Calculated properties

HSE06+D3 run on TlGa₁₅S₁₆ (space group P3m1, No. 156) finished: heat of formation = -0.7 eV per atom
rev-vdW-DF2 run on GaAlN2 (space group Pna21) finished: heat of formation = -1.1 eV per atom
r2SCAN+D3 run on CsCl-type TlI (space group Pm-3m) finished: heat of formation = -0.7 eV per atom [experiment: TlI (Cmcm): formation enthalpy = -29.6 kcal/mol (single crystal, 298 K)]
PBEsol run on CsLiZnTe₂ (space group I4̄m2, No. 119) finished: heat of formation = -0.9 eV per atom
r2SCAN+rVV10 run on La2NiAs (space group Cmcm) finished: heat of formation = -1.0 eV per atom
r2SCAN run on Ag₂ZrTi₂S₆ (space group P3̄1m, No. 162) finished: heat of formation = -1.2 eV per atom
r2SCAN run on TiRhSi (space group P2₁/m, No. 11) finished: heat of formation = -1.0 eV per atom
r2SCAN run on Ba₂PoF₈ (space group Imm2, No. 44) finished: heat of formation = -3.4 eV per atom
r2SCAN+rVV10 run on PtAsP (space group P2₁3, No. 198) finished: heat of formation = -0.7 eV per atom
r2SCAN run on Ca2PtSn (space group P21/m) finished: heat of formation = -0.8 eV per atom
r2SCAN run on PdAgF4 (space group C2/m) finished: heat of formation = -1.4 eV per atom
RPBE run on rock-salt CaSe (space group Fm-3m) finished: heat of formation = -1.9 eV per atom [experiment: formation enthalpy = -88 kcal/mol (298 K)]
OFR2 run on Hf₄ZrTiN₂ (space group Cmmm, No. 65), periodic 1/1 multilayer (remark: doubtful: it includes the strain energy of another functional's geometry) finished: heat of formation = -1.0 eV per atom
r2SCAN run on ordered Sn₀.₃₇₅Ge₀.₆₂₅Te (space group Cm, No. 8) (remark: doubtful: it includes the strain energy of another functional's geometry) finished: heat of formation = -0.1 eV per atom
r2SCAN run on Ti₂Pt₉Cu (space group P4/mmm, No. 123) finished: heat of formation = -0.7 eV per atom
WC run on SrCa2N2 (space group P-3m1) finished: heat of formation = -1.0 eV per atom
HSE06 run on CsNa₂TaSe₄ (space group I4̄2m, No. 121) finished: heat of formation = -1.2 eV per atom
PBEsol run on Ti₅Cu₃Pt₂ (space group P3m1, No. 156) finished: heat of formation = -0.1 eV per atom
SOGGA run on SrZnCdF6 (space group P312) finished: heat of formation = -2.7 eV per atom
SCAN run on TiW₄Si₃C₈ (space group P3m1, No. 156) (remark: doubtful: it includes the strain energy of another functional's geometry) finished: heat of formation = 0.3 eV per atom
PBEsol run on Mg2Cd (space group C2/c) finished: heat of formation = -0.1 eV per atom
SevenNet-0 (machine-learned potential) run on anti-CdI2-type Ti₂O (space group P3̄m1, No. 164) finished: heat of formation = -1.9 eV per atom
PET-OMat-S (machine-learned potential) run on Mo₃Cd (space group Pm3̄n, No. 223) finished: heat of formation = 0.4 eV per atom
r2SCAN run on BeSiSb₂ (space group I4̄2d, No. 122) finished: heat of formation = 0.0 eV per atom